## ordered Mg0.25Zn0.5Cd0.25Te (space group No. 6)
HSE06 results
density ρ: 5.098 g/cm3
avg. NN distance rNN: 2.698 Å
a-axis lattice constant: 6.326 Å
lattice constant b: 4.462 Å
c-axis lattice parameter: 8.977 Å
conventional unit-cell parameter β: 90.03 deg